Q: What does r2SCAN meta-GGA give for Ga2MgSr4 in R-3m?
A: The average net Bader charge per Sr atom is 1.19 e, the average net Bader charge per Mg atom is -0.23 e and the average net Bader charge per Ga atom is -2.26 e.

Task: estimate the r2SCAN meta-GGA result for Sn6CuSr in P4/mmm.
Answer: average net Bader charge per Sr atom 1.42 e, average net Bader charge per Cu atom -0.21 e and average net Bader charge per Sn atom -0.20 e